DFT results

| Crystal | Symmetry | Theory | Result |
|---|---|---|---|
| Cu2MgTiSTe3 | Cm | DFT (r2SCAN) | cell volume V (16 atoms) 417.4 Å³ |
| SnWS4 | R3m | r2SCAN+D3(BJ) | cell volume V (hexagonal axes) 362.8 Å³; number of formula units Z 3 |
| RuIn3 | P42/mnm | revPBE+D3 | cell volume V 354.7 Å³; number of atoms in the cell 16 |
| Nb5RuGe2 (niobium ruthenium germanide) | P-4m2 | MACE-MPA-0 (machine-learned potential) | cell volume V (Z = 1) 132.0 Å³ |